Calculated properties

crystal	symmetry	theory	remark	result
Sc4SnCBi	Cmcm, orthorhombic	r²SCAN	-	C44 27.6 GPa; C55 73.0 GPa; C66 27.8 GPa
NiCuZn	C2/c, monoclinic	r²SCAN	-	C46 -30.4 GPa
Au7Sb3	Immm	r²SCAN	-	C44 6.5 GPa; C55 64.5 GPa; C66 5.3 GPa
MnBO3	P-1, triclinic	r2SCAN+U	-	C24 -37.2 GPa; C25 -5.5 GPa; C26 -3.4 GPa; C34 -48.3 GPa; C35 -30.0 GPa; C36 0.5 GPa
Y12Co6Ga	Im-3, cubic	r²SCAN	-	C11 94.4 GPa; C12 31.2 GPa; C44 31.0 GPa
SrGe2O5	Cmce	r²SCAN	-	C44 35.3 GPa; C55 43.4 GPa; C66 85.2 GPa
Ge4Se9	Pca21, orthorhombic	r2SCAN+rVV10	-	C11 54.6 GPa; C12 9.1 GPa; C13 2.9 GPa; C22 47.8 GPa; C23 4.8 GPa; C33 15.6 GPa
LaNiIrAl5	Imm2, orthorhombic	r²SCAN	-	C44 50.5 GPa; C55 57.8 GPa; C66 82.9 GPa
CaIrGe2	Cmcm, orthorhombic	r²SCAN	-	C11 126 GPa; C12 67.3 GPa; C13 69.7 GPa; C22 182 GPa; C23 107 GPa; C33 105 GPa
Ba5Al2As6	Pbam, orthorhombic	r2SCAN+rVV10	-	C11 101 GPa; C12 18.8 GPa; C13 19.9 GPa; C22 70.2 GPa; C23 26.7 GPa; C33 79.9 GPa
CsMgInAs2	C2/m, monoclinic	r2SCAN+rVV10	elastically unstable	C11 61.8 GPa; C12 13.3 GPa; C13 13.4 GPa; C22 67.2 GPa; C23 13.9 GPa; C33 48.5 GPa
BaLaS2	P63/mmc, hexagonal	r2SCAN+rVV10	-	C11 98.3 GPa; C12 39.3 GPa; C13 47.0 GPa; C33 106 GPa; C44 46.9 GPa
Sr2Cu5F14	C2/c, monoclinic	r²SCAN	-	C44 27.2 GPa; C55 20.7 GPa; C66 1.5 GPa; C15 -5.7 GPa; C25 -7.2 GPa; C35 5.5 GPa
C8H6AgN3O2	P21/c	r2SCAN+rVV10	-	C46 -2.1 GPa
Mg2Pd3Ga2	C2/m	r²SCAN	-	C46 3.6 GPa
HfAu2Zn8	Immm, orthorhombic	r²SCAN	-	C44 44.0 GPa; C55 45.0 GPa; C66 9.5 GPa